Computed values

La₂PtRu (space group Pm-3m) by r2SCAN -> volumetric mass density 10.19 g/cc, E_coh per atom 5.59 eV/atom, D(E_F) 0.31 per eV per atom
Cr₂SSe₂ (space group C2/m) by r2SCAN -> volumetric mass density 4.99 g/cc, signed distance to the hull of all other phases (positive above) 47 meV/atom, E_coh per atom 3.85 eV/atom
ScPd2Cd (space group Fm-3m) by r2SCAN -> volumetric mass density 8.92 g/cc, E_coh per atom 4.07 eV/atom, D(E_F) 0.56 per eV per atom
F₄K₂OTi (space group P4/mmm) by r2SCAN -> volumetric mass density 2.72 g/cc, E_coh per atom 4.95 eV/atom
YAg2Sn (space group Fm-3m) by PBEsol -> volumetric mass density 8.530 g/cc, average distance from each atom to its closest neighbor 2.991 Å, lattice constant a 6.908 Å, mean bond length between the Ag site and its 8 nearest neighbours 2.991 Å
O₅PaU (space group Pmma) by r2SCAN+rVV10 -> volumetric mass density 8.15 g/cc, E_coh per atom 7.54 eV/atom
aluminum tantalate (AlTaO₄) (space group P2/c) by r2SCAN -> volumetric mass density 7.50 g/cc, signed distance to the hull of all other phases (positive above) 8 meV/atom, E_coh per atom 7.02 eV/atom; vs observed: AlTaO4 (alumotantite, Pbcn): density 7.47 g/cm³
Cd₂NaScTe₄ (space group P-3m1) by r2SCAN -> volumetric mass density 5.18 g/cc, signed distance to the hull of all other phases (positive above) 43 meV/atom, E_coh per atom 2.99 eV/atom
beta-PtO2 (space group Pnnm) by r2SCAN -> volumetric mass density 11.73 g/cc, E_coh per atom 4.41 eV/atom; vs observed: PtO2 (phase not stated): density 10200 kg/m³ (298 K)
Ba₄Nb₂O₉ (space group Cm) by r2SCAN -> volumetric mass density 5.61 g/cc, E_coh per atom 6.24 eV/atom
CoCs₂GaO₄ (space group C2) by r2SCAN+U -> volumetric mass density 5.32 g/cc, signed distance to the hull of all other phases (positive above) 27 meV/atom
LiTlTe2 (space group I-42d) by PBE -> volumetric mass density 5.49 g/cc, signed distance to the hull of all other phases (positive above) 64 meV/atom, E_coh per atom 2.56 eV/atom
GeO₈TiZr₂ (space group I-42m) by r2SCAN -> volumetric mass density 5.73 g/cc, signed distance to the hull of all other phases (positive above) 92 meV/atom, E_coh per atom 6.63 eV/atom
MnNiO₄Sn (space group Imma) by r2SCAN+U -> volumetric mass density 5.80 g/cc, signed distance to the hull of all other phases (positive above) 117 meV/atom
Mn₂O₆Ti (space group P4₂/mnm) by r2SCAN+U -> volumetric mass density 4.85 g/cc, signed distance to the hull of all other phases (positive above) 15 meV/atom
LiCo2Sn (space group Fm-3m) by r2SCAN -> volumetric mass density 7.97 g/cc, E_coh per atom 3.43 eV/atom